DFT results

monoclinic Li₂HgSiSTe₃ (#8) by DFT (PBEsol) => S-wave velocity of the polycrystalline material 1.540 km s⁻¹, θ_D from the mean sound velocity 171.3 K
cubic BaSrIn₂ (#225) by r2SCAN meta-GGA => V/N 36.1 Å3/atom